First-principles data

Zn₂Pt₂Pd₃ (No. 12) was studied in r2SCAN, where its mean Bader effective charge Q_B of Pd equals -0.08 e, its mean Bader effective charge Q_B of Pt equals -0.51 e and its mean Bader effective charge Q_B of Zn equals 0.63 e.
orthorhombic Ni₂BaP₄ was studied in r2SCAN, where its atomic volume equals 18 Å^3/atom.
Y3GeC (Pnma) was studied in PBEsol, where its shear elastic modulus equals 37 GPa and its E equals 98 GPa.
K₂SeBr₂F₄ (No. 139) was studied in r2SCAN, where its ab-plane effective electron mass equals 23 m_e and its electron effective mass along the c axis equals 0.16 m_e.
BeSO₄ (No. 82) was studied in PBEsol, where its frequency of the lowest Γ-point optical mode (negative values denote imaginary frequencies) equals 170.5 cm-1, its mean phonon thermal conductivity κ_ph at a temperature of 300 K equals 14.52 W/mK, its lattice contribution to the thermal conductivity normal to the c axis at 300 K equals 15.43 W/mK, its lattice thermal conductivity in the c direction at 300 K equals 12.69 W/mK and its direction-averaged lattice contribution to the thermal conductivity at 300 K with every element isotopically pure equals 14.55 W/mK.
monolayer Bi2Te3 on Y(0001) was studied in r2SCAN+rVV10 (remark: the sheet didn't stay whole), where its unrelaxed separation energy per unit area equals 3.782 J m⁻², its monolayer–substrate separation equals 2.17 angstrom, its work function Φ of the contact equals 3.369 eV and its change in vacuum level upon adsorption of the 2D material equals 1.141 eV.
Within r2SCAN, the (114) surface of Pd4Cu3Si (I4/mmm) is found to have a surface energy γ of 1.5 J m⁻².
Within r2SCAN, HgLu₂S₄ (No. 227) is found to have a theoretical VBM–CBM gap of 0.6 eV.
Au₂AgIrBa₈ (No. 10) was studied in r2SCAN, where its elastic constant C44 equals 9.3 GPa, its elastic constant C55 equals 11.7 GPa, its elastic constant C66 equals 8.3 GPa, its elastic constant C15 equals 0.3 GPa and its elastic constant C25 equals -0.3 GPa.
Within r2SCAN, Y6AuZn2 (Immm) is found to have a bare Drude plasma energy of 1.61 eV, a minimum principal-axis bare plasma energy ħω_p,min of 1.49 eV, a lowest plasmon frequency of 12.33 eV, a plasmonic quality factor −ε_1/ε_2 at 633 nm of 0.38, a solar energy absorption of an opaque layer of 41 % and a T_vis of a 10 nm film of 31 %.
Within vdW-DF, a thin film exposing the (100) face of TaMg₂N₃ (approximately 10 Å in thickness, {11-20}-oriented in the parent hexagonal frame, cadmium in place of the outermost magnesium) is found to have an IP of 5.1 eV.
Within r2SCAN with HSE06 band edges, Li vacancy in Li2O (Pnma) (site 4c at 0.01 0.25 0.16, in the growth that favours it most) (remark: further charges may be stable) is found to have an E_form (E_F at midgap) of -1.65 eV.